First-principles data

Crystal & System & Method & Remark & Result \\
\hline
Mo(110) on top of Cu$_{3}$NbS$_{4}$(110) & - & r2SCAN+rVV10 with HSE06 band edges & this method failed a lab check: a barrier's change between two metals on one substrate & Schottky barrier height for electrons 0.66 eV; Schottky barrier height for holes 1.92 eV \\
WRh3 on InGaP2(001) & - & r2SCAN with HSE06 band edges & this method failed its lab check & Schottky barrier height for electrons 0.90 eV; Schottky barrier height for holes 0.83 eV \\
substitutional As on the Si site at the MoSi$_{2}$(110)/Si(001) interface & 1.12 x 10^14 cm^-2 & HSE06 & an idealized interface; the same calculation in r2SCAN failed its lab check & electron injection barrier at the contact 0.80 eV; valence-band Schottky barrier 0.35 eV \\
In(101)–α-cristobalite-type SiO$_{2}$(001) interface & - & r2SCAN+rVV10 with HSE06 band edges & - & Schottky barrier height for electrons 3.09 eV \\